DFT results

Q: What does DFT-r2SCAN give for BaPtV2O8 in P-3?
A: The C$_{15}$ is -1.5 GPa.

Task: estimate the DFT-r2SCAN result for arsenopyrite-type RhP$_{2}$ in P2$_{1}$/c, No. 14.
Answer: high-frequency dielectric constant ε$_{∞}$ 19.2, ionic permittivity 5.95, refractive index (RI) 4.38, birefringence 0.125, reflectance R (hν < E$_{g}$) 0.394 and α$_{el}$ 9.29 Å³ per formula unit

Q: What does DFT-r2SCAN give for orthorhombic BaPd$_{4}$P$_{2}$ in Cmmm, No. 65?
A: The Ba-site V$_{zz}$ is -10.1 ×10²¹ V/m², the EFG asymmetry parameter η at the Ba site is 0.09, the absolute value of eQV_zz/h at the barium nucleus is 57.4 MHz, the highest zero-field quadrupole resonance frequency of the Ba nuclei is 28.7 MHz, the P-site V$_{zz}$ is -0.25 ×10²¹ V/m² and the EFG asymmetry parameter η at the P site is 0.28.

Q: What does DFT-r2SCAN give for orthorhombic La$_{2}$FeNi$_{9}$ in Immm, No. 71?
A: The K$_{0}$ is 142 GPa.

Task: estimate the DFT-r2SCAN result for rhombohedral TlAsF$_{6}$ in R$\bar{3}$, No. 148.
Answer: ab-plane effective electron mass 0.81 m₀ and electron effective mass along [001] 1.4 m₀

Q: What does DFT-r2SCAN give for Ca2Ni4GaGe3 in P-4m2?
A: The width of the hyperbolic frequency range is 0.00 eV and the average interband dielectric loss factor ε″ over the 800–2500 nm band is 35.

Task: estimate the r²SCAN with spin–orbit coupling result for positive charge carriers (holes) in pavonite (AgBi$_{3}$S$_{5}$) (remark: The undoped crystal's own electrons and holes change the coefficient by 10 μV/K or more up to 10¹⁹ per cm³ at 600 K and up to 10²⁰ at 900 K, and the second set's often at heavier doping and lower temperature too. Those values, of which some even have their sign reversed, hang on the gap, and on giving electrons and holes the same relaxation time. r2SCAN usually makes a gap too narrow).
Answer: S at carrier concentration 1e+18 cm⁻³ and T = 900 K -55 μV K⁻¹, S at carrier concentration 1e+19 cm⁻³ and T = 900 K 40 μV K⁻¹, S at carrier concentration 1e+20 cm⁻³ and T = 900 K 279 μV K⁻¹ and S at carrier concentration 1e+21 cm⁻³ and T = 900 K 132 μV K⁻¹

Task: estimate the DFT-r2SCAN result for monoclinic YNi$_{2}$Au$_{3}$ in Cm, No. 8.
Answer: formation enthalpy -0.46 eV per atom

Q: What does DFT-r2SCAN give for D022 NbAl$_{3}$ in I4/mmm, No. 139 (600 K)?
A: The third- to second-order force ratio F$_{3}$/F$_{2}$ in percent at classical thermal displacements is 16, the % of heat-carrying phonon scattering from 4ph processes is 19 and the percentage of lattice thermal conductivity from wave-like tunnelling is 2.

Q: What does r²SCAN+rVV10 and r²SCAN give for monoclinic BaAu$_{2}$GeSe$_{2}$S$_{2}$ in C2, No. 5 (remark: signs depend on the cell's orientation)?
A: The piezoelectric tensor component e$_{14}$ is 0.11 C/m2, the piezoelectric tensor component e$_{16}$ is -0.04 C/m2, the piezoelectric tensor component e$_{21}$ is -0.15 C/m2, the piezoelectric tensor component e$_{22}$ is -0.18 C/m2, the piezoelectric tensor component e$_{23}$ is 0.21 C/m2 and the piezoelectric tensor component e$_{25}$ is -0.04 C/m2.

Q: What does DFT-r2SCAN give for AgHf3N in Cmcm?
A: The N(E$_{F}$) is 0.60 per eV per atom.

Q: What does r²SCAN+rVV10 give for monoclinic TiAsSe$_{4}$ in C2/m, No. 12?
A: The imaginary part of the interband dielectric function at 0.5 eV is 8.8, the imaginary part of the interband dielectric function at 0.75 eV is 9.9, the imaginary part of the interband dielectric function at 1 eV is 9.5, the imaginary part of the interband dielectric function at 1.25 eV is 13, the imaginary part of the interband dielectric function at 1.5 eV is 15 and the imaginary part of the interband dielectric function at 2 eV is 9.8.

Q: What does r²SCAN with HSE06 band edges give for interstitial Pr in Pr2O2Te in I4/mmm (remark: 4f levels left out)?
A: The charge-state transition level (+3/+2) referenced to the VBM is 1.20 eV, the charge-state transition level (+3/+2) under the CBM is 1.16 eV, the charge-state transition level (+2/+1) referenced to the VBM is 1.32 eV, the charge-state transition level (+2/+1) under the CBM is 1.04 eV, the charge-state transition level (+1/0) referenced to the VBM is 2.11 eV and the charge-state transition level (+1/0) under the CBM is 0.26 eV.

Q: What does DFT-r2SCAN give for WPdPt14 in P4/mmm?
A: The W-site V$_{zz}$ is -2.91 ×10²¹ V/m², the EFG asymmetry parameter η at the W site is 0.00, the Pd-site V$_{zz}$ is 1.79 ×10²¹ V/m², the EFG asymmetry parameter η at the Pd site is 0.00, the absolute value of eQV_zz/h at the palladium nucleus is 28.6 MHz and the highest zero-field quadrupole resonance frequency of the Pd nuclei is 8.58 MHz.

Task: estimate the DFT-HSE06 result for Rb2MnO3 in Cmcm.
Answer: calculated direct gap E$_{g}$^dir 2.83 eV

Q: What does DFT-r2SCAN give for Th2O(PO4)2 in Cmce?
A: The E$_{hull}$ is 9 meV atom⁻¹, the cohesive energy per atom is 6.69 eV per atom, the theoretical density is 5.15 g/cc and the energy of formation including the spin-orbit interaction is -3.285 eV per atom.

Task: estimate the DFT-r2SCAN result for monoclinic Am$_{6}$Mg$_{7}$H$_{26}$ in C2/m, No. 12.
Answer: magnetic moment 1.08 μB/atom

Task: estimate the r²SCAN+rVV10 result for Pca21 ZrO2(110) on Ia-3 Sc2O3(110).
Answer: ideal work of separation 3.24 J/m^2, d$_{min}$ (film–substrate) 1.93 Å and interfacial dipole shift 1.25 eV

Q: What does r²SCAN+rVV10 shifted to the HSE06 gap give for orthorhombic Rb$_{2}$Mg$_{5}$As$_{4}$ in Cmcm, No. 63?
A: The calculated absorption onset relative to the band gap is 0.06 eV, the threshold energy for direct absorption of 10 per micrometer is 3.11 eV, the α at 589 nm (direct transitions only) is 0.00 per μm and the ideal PCE at 0.5 μm absorber thickness (direct transitions only) is 18.2 %.

Q: What does vdW-DF3-opt2 give for tetragonal Mg$_{4}$RhNi in I422, No. 97?
A: The volume is 17.6 Å³/atom.

Q: What does DFT-r2SCAN give for orthorhombic Sc$_{5}$ZrPt$_{6}$ in Immm, No. 71?
A: The bare Drude plasma energy is 6.09 eV, the lowest principal unscreened plasma frequency is 5.67 eV, the lowest plasmon frequency is 2.58 eV, the extent of the optically clear region above the plasmon energy is 0.00 eV, the plasmonic quality factor −ε$_{1}$/ε$_{2}$ at 633 nm is 0.78 and the opaque-surface solar absorptance α$_{sol}$ is 36 %.

Q: What does r²SCAN shifted to the HSE06 gap give for Cs2AgPtO4 in Amm2?
A: The calculated absorption onset relative to the band gap is 0.08 eV, the threshold energy for direct absorption of 10 per micrometer is 2.09 eV and the ideal PCE at 0.5 μm absorber thickness (direct transitions only) is 20.3 %.

Task: estimate the DFT-r2SCAN result for tetragonal In$_{14}$SnBi in P4/mmm, No. 123.
Answer: C$_{11}$ 58.6 GPa, C$_{12}$ 29.8 GPa, C$_{13}$ 40.4 GPa, C$_{33}$ 40.4 GPa, C$_{44}$ 2.7 GPa and C$_{66}$ 1.4 GPa

Task: estimate the r²SCAN+U result for triclinic ZnCoGe$_{2}$O$_{6}$ in P$\bar{1}$, No. 2.
Answer: bulk-to-shear modulus ratio 2.11, longitudinal sound velocity 5.73 km/s, shear-wave speed c$_{s}$ 3.09 km/s, average sound speed v$_{avg}$ 3.45 km/s, T$_{Debye}$ 459 K and κ$_{L}$,min 1.3 W m⁻¹ K⁻¹

Task: estimate the MACE-MPA-0 (machine-learned potential) result for Ca12SnSi3O4 in Pm (remark: doubtful: the cell and its end members may not have kept one structure).
Answer: energy relative to the composition-weighted average of Ca$_{3}$SiO and Ca$_{3}$SnO in their Pnma forms 2.070 meV atom⁻¹

Q: What does DFT-r2SCAN give for the (111) surface of full-Heusler Co$_{2}$MnAl (top layer Co, then Al and, on the other side, top layer Mn, then Co)?
A: The average surface energy is 2.65 J/m^2 and the half the trace of the mean surface stress tensor (tensile positive) is -1.0 N/m.

Q: What does DFT-r2SCAN give for the (100) surface of half-Heusler HfIrSb in F-43m (ending in HfSb over Ir and, on the other side, ending in Ir over HfSb)?
A: The average surface energy is 2.19 J/m^2 and the half the trace of the mean surface stress tensor (tensile positive) is 1.6 N/m.

Q: What does r²SCAN+rVV10 give for Sr2ZnBiAs in Cmc21?
A: The highest lattice vibrational frequency is 240 cm-1, the maximum longitudinal phonon frequency at the Gamma point is 240 cm-1, the first moment of the normalized phonon density of states is 111 cm-1, the Debye temperature from the first moment of the phonon density of states is 213 K, the largest frequency gap in the phonon band structure is 32 cm-1 and the ZPE is 20.6 meV atom⁻¹.

Q: What does r²SCAN+rVV10 give for Cs2CuCl5 in I4mm?
A: The electron DOS effective mass is 9.8 m₀, the conduction band effective density of states N$_{c}$ at 300 K is 7.7e+20 cm⁻³, the spacing of the two lowest CBs is 4.42 eV, the hole eff. mass is 2.3 m₀, the density of states effective mass of holes is 2.5 m₀ and the effective DOS N$_{v}$ (T = 300 K) is 9.8e+19 cm⁻³.

Q: What does DFT-HSE06 give for lizardite-1T (Mg$_{3}$Si$_{2}$O$_{5}$(OH)$_{4}$)?
A: The calculated electronic band gap is 6.28 eV.

Task: estimate the PET-OMAD-S (machine-learned potential) result for tetragonal Cd$_{3}$Cu in P4/mmm, No. 123 (remark: without LO-TO splitting).
Answer: maximum zone-center phonon frequency (no LO-TO splitting) 164 cm-1

Task: estimate the r²SCAN+rVV10 result for C24H22Cl6N6O4Zn in C2.
Answer: volume 11.2 Å³/atom